{"compound": "Hf6Fe5Ir", "space_group": "Cmmm", "method": "r2SCAN", "calculated SOC-corrected band gap [eV]": 0.00}